compound & space group & functional & volume-normalised absorption cross-section of a small spherical particle in water over 400–700 nm [μm²/μm³] & volume-normalised absorption cross-section of a small spherical particle in water over 700–1350 nm [μm²/μm³] \\
\hline
NiRhTe$_{4}$ & P2/m, no. 10 & r²SCAN+rVV10 & 17 & 4.4 \\
La$_{3}$Pt$_{2}$Si$_{4}$ & C2/m, no. 12 & r2SCAN meta-GGA & 16 & 6.9 \\
SrMg$_{3}$Ga & P2$_{1}$/m, no. 11 & r2SCAN meta-GGA & 14 & 5.8 \\
ordered BaAg$_{2}$Sn$_{1.5}$Ge$_{0.5}$ & P$\bar{4}$m2, no. 115 & r2SCAN meta-GGA & 27 & 6.3 \\
Mg$_{2}$Ni & I4/mcm, no. 140 & r2SCAN meta-GGA & 15 & 5.6 \\
Mg$_{3}$CuAu$_{2}$ & Cmmm, no. 65 & r2SCAN meta-GGA & 9.5 & 2.2 \\
Gd4C2Br3 & Pnma & r2SCAN meta-GGA & 9.7 & 5.3 \\
SrAg2Ga6 & Immm & r2SCAN meta-GGA & 11 & 5.1 \\